r²SCAN run on Hf3Zr6O (Cmc2_1) finished: elastic constant (C44) = 56.1 GPa, elastic constant (C55) = 57.3 GPa, elastic constant (C66) = 55.8 GPa